First-principles data

- TiNiSnS3, arsenic replacing tin in a sheet, 1 in 6: DFT-PBEsol (remark: doubtful) vacuum work function 4.65 eV
- CoNiAl2 in P4/mmm: DFT-r2SCAN C_abs/V of a small sphere in water (400–700 nm) 20 μm²/μm³, C_abs/V of a small sphere in water (700–1350 nm) 9.8 μm²/μm³
- triclinic CaAuF6 in P-1: DFT-r2SCAN 44 component of the elastic stiffness tensor in Voigt notation 58.1 GPa, 55 component of the elastic stiffness tensor in Voigt notation 27.2 GPa, 66 component of the elastic stiffness tensor in Voigt notation 10.7 GPa, 14 component of the elastic stiffness tensor in Voigt notation 12.1 GPa, 15 component of the elastic stiffness tensor in Voigt notation 2.2 GPa, 16 component of the elastic stiffness tensor in Voigt notation 4.2 GPa
- Ba8InSn2 in Immm, 119Sn Mössbauer spectrum: DFT-r2SCAN tin quadrupole splitting Δ -0.69 mm/s, EFG Vzz (Sn) 7.95 ×10²¹ V/m², electric field gradient asymmetry η at the tin nucleus 0.51
- rhombohedral Ga3Se2 in R-3m: MS1 heat of formation -0.24 eV per atom
- orthorhombic Sr3P4 in Fdd2, strontium monovacancy, site 16b at 0.0 0.17 0.5, in the growth that favours it most: r2SCAN+rVV10 with HSE06 band edges defect formation energy with EF halfway between the VBM and CBM 2.12 eV
- rhombohedral Ru3S8 in R-3: DFT-r2SCAN worst-axis resistivity scaling figure of merit ρ0 × λ 32.3 ×10⁻¹⁶ Ω m²
- Mg2ZnCdPt2O8 in Imm2, -1% uniaxial strain along [010]: DFT-HSE06 calculated minimum direct band gap 2.694 eV
- cubic strontium nitrate in Pa-3, barium replacing strontium: DD-RSH-CAM (0/−1) thermodynamic transition level above the valence band edge 8.71 eV, (0/−1) thermodynamic transition level below the conduction band edge 0.56 eV
- orthorhombic Sc2PtAl in Pmm2: DFT-r2SCAN heat of formation -0.90 eV per atom
- polar orthorhombic hafnia, diffusion of the La_Hf-V_Hf complex, q=-5: DFT-r2SCAN (remark: The r2SCAN search in 96 sites also met a path whose top is at only about 2.7 eV; this method missed its lab check) migration energy barrier Em within the (0 1 0) plane 3.16 eV
- Sr4Pt3Si in Pmm2: DFT-r2SCAN EFG Vzz (Si) -1.42 ×10²¹ V/m²
- rhombohedral K7BaY2B15O30 in R32, oxygen monovacancy, site 18f at 0.01 0.82 0.08: r2SCAN with HSE06 band edges (remark: further charges may be stable) zero-phonon line for hole capture in charge state +1 3.31 eV, Franck–Condon relaxation energy on hole trapping by the +1 charge state 2.93 eV, ⟨ħω⟩ (h⁺ capture, initial q = +1) 72 meV, classical NMP hole-capture barrier (initial charge state +1) 0.01 eV
- rhombohedral Rb3Np3ZrS8 in R-3m: r2SCAN+rVV10 convex hull distance ΔE_hull 12 meV per atom, atomisation energy per atom 5.10 eV per atom, density 4.98 g/cm3, formation energy with SOC -1.844 eV per atom
- cubic WCr2 in Fd-3m: HSEsol density of states within about 0.4 eV of the Fermi energy 0.804 states/eV per atom
- Ca4GeS5 in I4: DFT-r2SCAN u_rms,∥c(Ca, 298 K) 0.099 Å, u_rms of Ca perpendicular to c at 298 K 0.096 Å, u_rms,∥c(Ge, 298 K) 0.095 Å, u_rms of Ge perpendicular to c at 298 K 0.201 Å, u_rms,∥c(S, 298 K) 0.092 Å, u_rms of S perpendicular to c at 298 K 0.104 Å
- rhombohedral La3RhO6 in R-3, electrons: HSE06 + SOC (remark: The electrons are so heavy that they may hop rather than move in bands, which the calculation assumes) max. power factor/τ (T = 300 K) 8.5 ×10¹⁰ W/(m K² s), max. power factor/τ (T = 600 K) 8.4 ×10¹⁰ W/(m K² s), max. power factor/τ (T = 900 K) 7.0 ×10¹⁰ W/(m K² s)
- monoclinic ScSe2 in C2/m: DFT-r2SCAN convex hull distance ΔE_hull 98 meV per atom, atomisation energy per atom 4.57 eV per atom, density 4.85 g/cm3
- monoclinic BeTi4O9 in C2/c: DFT-r2SCAN calculated band gap 2.92 eV
- rhombohedral KRhO2 in R3m: DFT-r2SCAN minimum optical phonon frequency ω_min at the Γ point (imaginary modes negative) 129.1 1/cm
- tetragonal Zr9TiIn2 in P4/mmm: DFT-r2SCAN Zr 4d partial density of states at the Fermi level per eV per Zr atom 0.86, Ti 3d partial density of states at the Fermi level per eV per Ti atom 1.05, In 5s partial density of states at the Fermi level per eV per In atom 0.030, In 5p partial density of states at the Fermi level per eV per In atom 0.30
- orthorhombic Zr2Ti3CrN6 in Amm2, neutral titanium monovacancy (site 3 of 3), 24-atom cell: DFT-HSE06 density of states within about 0.4 eV of the Fermi energy 0.214 states/eV per atom, spin polarisation of the electronic states near the Fermi level 3.30 %, net spin magnetic moment per cell 5.038 μB, maximum local spin moment 2.560 μB
- tetragonal CHN, at 1.5 GPa: HSE06+BSE exciton binding energy (lowest direct state) 3.820 eV, EX (lowest bright state) 5.466 eV, refractive index n at 589 nm with electron-hole interaction 1.687
- a-Hf0.8Ba0.2O1.8: r2SCAN+rVV10 (remark: a learned potential made the glass; this method failed its lab check; its conductivities tend to be low) κAF at 100 K 0.359 W/mK, κAF at 150 K 0.482 W/mK, κAF at 200 K 0.575 W/mK, κAF at 250 K 0.643 W/mK, κAF at 400 K 0.749 W/mK, κAF at 500 K 0.782 W/mK